Simulation summary

With HSE06 fit to orders, Monte Carlo, we obtain for tetragonal Sr3Cr2O7 (I4/mmm) (transition: Néel) a Néel temperature by the fit to orders in HSE06 of 93 K.